Simulation summary

| formula | symmetry | system | functional | remark | result |
|---|---|---|---|---|---|
| cubic BAs | F-43m | As on B's site next to C on As's site | HSE | As_B–C_As can rearrange into a lower defect; shallow levels aren't counted | lowest stable charge state -1 e |
| tetragonal Tl5Se2Br | I4/mcm | - | r2SCAN + SOC | - | SOC-induced valence-band spin splitting 0.00 meV; α (VB spin splitting) 0.00 eV Å; conduction-electron spin splitting 0.00 meV; spin-splitting coefficient α for conduction electrons 0.00 eV Å |
| trigonal PbRuTeO6 | P312 | at 10 gigapascals | DFT-LDA | - | calculated E_gap 0.00 eV |
| trigonal SnPtS3Te | P3m1 | under uniaxial strain of -1.6% in the [11-20] direction | rev-vdW-DF2 | - | calculated E_gap 0.00 eV |
| tetragonal Sc2RuGaC | P4/mmm | - | r²SCAN | - | magnitude of C_Q(Ru) 236 MHz; highest nuclear quadrupole resonance frequency of ruthenium 70.9 MHz; EFG tensor eigenvalue V_zz for Ga -5.83 ×10²¹ V/m²; η_Q(Ga) 0.00; magnitude of C_Q(Ga) 24.1 MHz; highest nuclear quadrupole resonance frequency of gallium 12.1 MHz |
| Na3AgCl4 | I4/mmm | - | r2SCAN shifted to the HSE06 gap | - | photon energy hν at the 1 per micron onset of direct absorption 5.25 eV; calculated absorption edge offset above E_g 1.60 eV; photon energy hν at the 10 per micron onset of direct absorption 5.77 eV; direct optical absorption coefficient α at λ = 589 nm 0.00 per μm; photovoltaic efficiency limit of a 0.5 μm film from direct optical transitions 0.0 % |
| hexagonal TlSbO3 | P6_322 | - | r2SCAN+rVV10 | - | energy above the convex hull 0.0 meV per atom; cohesive energy of the solid 4.17 eV atom⁻¹; ρ 7.22 g/cm3; ΔH_f (incl. SOC) -1.389 eV atom⁻¹ |
| tetragonal ordered Mg0.5Hg0.5Te | I-42d | La at the Hg position | DD-RSH-CAM | further charges may be stable | transition level ε(+/-) measured from the VBM 1.94 eV; transition level ε(+/-) measured down from the CBM 0.08 eV |